First-principles data

At the r2SCAN+rVV10 with independent particles and r2SCAN+rVV10's gap, where absorption reaches 1 per μm level, K2LiInP2 (Ibam, #72) (remark: by direct transitions alone, 0.18 eV above the indirect gap) shows a photon energy at which absorption reaches 1 per μm of 1.94 eV.
According to r2SCAN with independent particles and HSE06's gap, where absorption reaches 1 per μm, RbBaLaTi3O9 (Cm, #8) (gap: HSE06, wavelength: 1550, thickness: 500) (remark: by direct transitions alone, 0.82 eV above the indirect gap) has a photon energy at which absorption reaches 1 per μm of 4.02 eV.